Calculated properties

Task: estimate the r2SCAN result for L12 scandium trialuminide(110) surface (half a plane of Al termination above ScAl).
Answer: displacement of surface aluminum atoms away from the middle of the slab -0.15 angstrom

Q: What does r2SCAN give for scheelite-type silver pertechnetate(112) surface (O termination above O, O and O)?
A: The displacement of surface oxygen atoms away from the middle of the slab is 0.12 angstrom.

Q: What does r2SCAN+rVV10 give for the (10-10) surface of 1T-NiTe2 (P-3m1) (ending in Te over Ni)?
A: The displacement of surface tellurium atoms away from the middle of the slab is -0.14 angstrom.

Q: What does r2SCAN give for Y₅ScIn₆(100) surface (Immm, orthorhombic) (Y₅ScIn₆ termination above Y₅ScIn₆)?
A: The displacement of surface yttrium atoms away from the middle of the slab is 0.09 angstrom and the displacement of surface scandium atoms away from the middle of the slab is 0.02 angstrom.

Task: estimate the r2SCAN result for Na₂Mn(NH₂)₄(101̄) surface (P2₁/c, monoclinic) (H termination above H and Mn).
Answer: displacement of surface hydrogen atoms away from the middle of the slab 0.22 angstrom

Q: What does r2SCAN give for Zr₂Ta₃Ir(101̄0) surface (P6₃/mmc, hexagonal) (half a plane of Ir termination above 2 Ta)?
A: The displacement of surface iridium atoms away from the middle of the slab is -0.50 angstrom.

Q: What does r2SCAN give for the (10-11) surface of TiTe (P63/mmc) (ending in half a plane of Ti over Te)?
A: The displacement of surface titanium atoms away from the middle of the slab is -0.93 angstrom.

Task: estimate the r2SCAN result for LuBiO₄(110) surface (C2/c, monoclinic) (O termination above Bi).
Answer: displacement of surface oxygen atoms away from the middle of the slab -0.70 angstrom

Task: estimate the r2SCAN result for YCo₂AsN(112) surface (Cmcm, orthorhombic) (CoAs termination above YCo).
Answer: displacement of surface arsenic atoms away from the middle of the slab 0.27 angstrom and displacement of surface cobalt atoms away from the middle of the slab -0.33 angstrom

Task: estimate the r2SCAN result for the (110) surface of LiGeTaO5 (C2/c) (ending in Ge over LiO2).
Answer: displacement of surface germanium atoms away from the middle of the slab -0.99 angstrom

Task: estimate the r2SCAN+rVV10 result for C₆H₁₆Ag₂Cl₄N₂(100) surface (P2₁/c, monoclinic) (Ag termination above Cl).
Answer: displacement of surface silver atoms away from the middle of the slab -0.68 angstrom

Q: What does r2SCAN+U give for the (100) surface of CuMnSbO6 (P42nm) (ending in 3 O over CuMnSb, pattern: 1 of 2 that end so)?
A: The displacement of surface oxygen atoms away from the middle of the slab is 0.11 angstrom.

Q: What does r2SCAN give for the (110) surface of La21Mn8C12Sb7 (Fm-3m) (ending in 2 Sb over 2 La and 4 La)?
A: The displacement of surface antimony atoms away from the middle of the slab is -0.35 angstrom.

Task: estimate the r2SCAN+rVV10 result for the (20-1) surface of V2Se3 (C2/m) (ending in Se over Se and Se).
Answer: displacement of surface selenium atoms away from the middle of the slab 0.01 angstrom

Q: What does r2SCAN+rVV10 give for the (31-1) surface of In2SnBi2 (C2/m) (ending in In2SnBi2 over In2SnBi2)?
A: The displacement of surface indium atoms away from the middle of the slab is -0.04 angstrom and the displacement of surface tin atoms away from the middle of the slab is -0.18 angstrom.

Q: What does r2SCAN give for antiperovskite Mn₃SnN(110) surface (Pm3̄m, cubic) (half a plane of Mn termination above MnSnN)?
A: The displacement of surface manganese atoms away from the middle of the slab is -0.18 angstrom.

Q: What does r2SCAN give for NdPt₂B(101̄0) surface (P6₂22, hexagonal) (half a plane of NdB termination above 2 Pt)?
A: The displacement of surface neodymium atoms away from the middle of the slab is -0.17 angstrom and the displacement of surface boron atoms away from the middle of the slab is -0.20 angstrom.

Task: estimate the r2SCAN result for D019 WCo₃(101̄0) surface (P6₃/mmc, hexagonal) (2 Co termination above WCo).
Answer: displacement of surface cobalt atoms away from the middle of the slab -0.01 angstrom

Task: estimate the r2SCAN result for Ca₂Pt₄Ge₃Si(112) surface (P4̄m2, tetragonal) (PtGe termination above Ca₂Pt₂GeSi).
Answer: displacement of surface germanium atoms away from the middle of the slab -0.04 angstrom and displacement of surface platinum atoms away from the middle of the slab -0.41 angstrom